r²SCAN+D3(BJ) gives ReSSe (R3m) (remark: doubtful) a volume of the unit cell (hexagonal axes) of 169.1 Å³ and a number of atoms in the cell of 9.
r²SCAN+U predicts that potassium tetrafluoromanganate(III) (#14) has a unit cell volume of 177.5 Å³ and a number of atoms in the cell of 12.
r²SCAN+U predicts that MnP3O9 (Cc) has a unit cell volume (Z = 4) of 651.0 Å³.
r²SCAN+rVV10 predicts that CoNi₂CuTe₈ (#164) has a unit cell volume of 271.9 Å³, a number of formula units Z of 1 and a volume per atom of 22.66 Å³.
PET-OMat-S (machine-learned potential) gives Ca₃SeTe₂ (#187) a unit cell volume of 185.8 Å³, a number of formula units Z of 1 and a volume per atom of 30.97 Å³.
SevenNet-l3i5 (machine-learned potential) predicts that Ti3FeIrGa3 (P-6) has a conventional cell volume of 119.1 Å³ and a number of formula units Z of 1.
r2SCAN gives Ag₄PbCaGe₂S₈ (#16) a volume of the unit cell (Z = 1) of 354.8 Å³.
r2SCAN gives Ni₃Ti₂Sb₃ (#44) a conventional cell volume (16 atoms) of 299.5 Å³.
r²SCAN+rVV10 gives mercury(I) oxide (#15) a unit-cell volume (12 atoms) of 231.7 Å³.
r2SCAN gives AlLi₂Si₂ (#141) a volume of the conventional unit cell (20 atoms) of 320.4 Å³.
Stillinger-Weber (force field) predicts that Hg5S2SeTe2 (R3m) has a unit cell volume (hexagonal axes) of 865.1 Å³ and a number of atoms in the cell of 30.
PET-OMat-S (machine-learned potential) gives CaF2 (Fm-3m) a volume of the conventional unit cell of 167.9 Å³ and a number of formula units Z of 4.
r²SCAN+rVV10 gives Ba₄AsBr₅ (#71) a unit cell volume (Z = 2) of 791.8 Å³.
PBE predicts that LiSnO3 (P4mm) has a volume of the conventional unit cell (Z = 1) of 69.78 Å³.
r2SCAN predicts that Mn2AuGe2 (Pmma) has a cell volume V of 163.4 Å³, a number of atoms in the cell of 10 and a volume per atom of 16.34 Å³.
r2SCAN gives CuGdCaSeS₂ (#63) a volume of the conventional unit cell (24 atoms) of 535.0 Å³ and a volume per atom of 22.29 Å³.
PBEsol gives Al₃PtTi₂ (#166) a cell volume V (hexagonal axes, 18 atoms) of 277.6 Å³.
PET-OMat-S (machine-learned potential) gives B11 AgTi a unit cell volume (Z = 2) of 69.92 Å³.
optB88-vdW predicts that Zn₂Mg₃Se₅ (#119) has a unit cell volume of 508.8 Å³ and a number of formula units Z of 2.
rev-vdW-DF2 gives ZnSe (R-3m) a conventional cell volume (hexagonal axes) of 303.0 Å³ and a number of formula units Z of 6.
r2SCAN predicts that Au₅PtPdFe (#25) (remark: not the ground state) has a unit cell volume (8 atoms) of 130.9 Å³.
PBE gives orthorhombic Zn₂BaAs₂ a unit cell volume of 475.4 Å³, a number of formula units Z of 4 and a volume per atom of 23.77 Å³.
PBE+D3(BJ) gives tantalum diarsenide (#139) a cell volume of 97.78 Å³ and a number of atoms in the cell of 6.
r2SCAN gives VRu3Rh2Ir2 (Fmmm) a unit cell volume (Z = 4) of 436.5 Å³.